orthorhombic In<sub>3</sub>GaAs<sub>2</sub>P<sub>2</sub> (space group Amm2, No. 38); PBE; volume of the unit cell (16 atoms): 428.4 Å³
tetragonal Ru<sub>2</sub>NbGe (space group I4/mmm, No. 139); r2SCAN; volume of the unit cell (Z = 2): 117.4 Å³